We ran DFT-r2SCAN on Fe5Ti in Cmmm and found that its ΔH_f is -0.08 eV per atom.

We ran DFT-r2SCAN on Sn2InNi9 in P4/mmm and found that its volume per atom is 12.6 Å³ per atom.

When Rb2Mo9S11 in R-3c is calculated with DFT-r2SCAN, the reflection dip wavelength λ_dip is 460 nm and the dip reflectance is 35 %.

We ran r2SCAN shifted to the HSE06 gap on suanite (Mg2B2O5) and found that its static refractive index n(0) is 1.61, its ε_inf is 2.61, its refractive index at a wavelength of 589 nm is 1.63, its zero-frequency electronic birefringence Δn(0) is 0.062, its double refraction for 589 nm light is 0.064 and its Abbe number is 80. Experiment gives Mg2B2O5 (P21/c) a refractive index of 1.639 (suanite, at 589 nm, biaxial crystal).

When the V_O defect in CaFe2O4-type Co2CaO4 (site 4c at 0.08 0.25 0.57, in the growth that favours it most) is calculated with r2SCAN with HSE06 band edges, the E_f(q = +1, E_F = E_VBM) is 0.50 eV, the E_f(q = 0, E_F = E_VBM) is 2.27 eV and the E_f(q = -1, E_F = E_VBM) is 4.56 eV.

We ran r2SCAN+U on CrRb2F5 in Pnma (at 300 K) and found that its Λ_median of heat-carrying phonons is 6.1 nm, its thermal-conductivity-weighted median phonon group velocity is 2.0 km/s and its median lifetime of heat-carrying phonons is 3.0 ps.

When Ca2Y2Pd3 in R-3m is calculated with DFT-r2SCAN, the unscreened plasma energy of the conduction electrons is 3.44 eV, the lowest of the three principal unscreened plasma energies is 2.90 eV, the energy of the lowest plasmon mode is 10.78 eV, the negative of the ratio of the real to the imaginary part of the permittivity at 633 nm is 0.64, the solar absorptivity of the opaque material is 39 % and the VLT (10 nm film) is 44 %.

We ran DFT (LDA) on the S_Se defect (site 1 of 3) in BiLa6Se5 in C2/m (1 in 15) and found that its N(E) within ~0.4 eV of E_F is 0.495 states/eV per atom.

When C13H16FNO in P21 is calculated with r2SCAN+rVV10, the average Bader volume per C atom is 8.9 Å³, the average Bader volume per H atom is 6.4 Å³, the average Bader volume per O atom is 18.0 Å³, the average Bader volume per N atom is 12.9 Å³ and the average Bader volume per F atom is 15.4 Å³.

We ran DFT-r2SCAN on Zn2Sr2GeSi in P-6m2 and found that its mean interband ε″ (800–2500 nm) is 7.8.

When conduction electrons in pyrochlore Ti2Lu2O7 is calculated with r2SCAN+SOC, the thermopower S with 1e+18 carriers/cm³ at 600 K is -687 uV/K, the thermopower S with 1e+19 carriers/cm³ at 600 K is -489 uV/K, the thermopower S with 1e+20 carriers/cm³ at 600 K is -302 uV/K and the thermopower S with 1e+21 carriers/cm³ at 600 K is -158 uV/K.

We ran DFT-r2SCAN on InCd2Ca3 in Cmmm and found that its cadmium electric field gradient (V_zz) is -1.94 ×10²¹ V/m², its EFG asymmetry parameter η at the Cd site is 0.22, its indium electric field gradient (V_zz) is 2.97 ×10²¹ V/m², its EFG asymmetry parameter η at the In site is 0.03, its abs(C_Q) for In is 55.4 MHz and its highest In NQR frequency is 9.24 MHz.